{"compound": "monoclinic CuAl(001) grown on emplectite BiCuS2(001)", "method": "r²SCAN+rVV10", "shortest distance across the interface [Å]": 2.24}
{"compound": "monoclinic MoO2(10-1) grown on trigonal BaMg2P2(0001)", "method": "r²SCAN+rVV10", "shortest distance across the interface [Å]": 2.00, "interface dipole [eV]": 0.76}
{"compound": "cubic VH2(110) grown on tetragonal BaHfN2(001)", "method": "r²SCAN+rVV10", "shortest distance across the interface [Å]": 2.03, "interface dipole [eV]": 3.48}
{"compound": "A15 Nb3Au(110) grown on B3 AlSb(110)", "method": "r²SCAN+rVV10", "shortest distance across the interface [Å]": 2.53, "interface dipole [eV]": -0.683}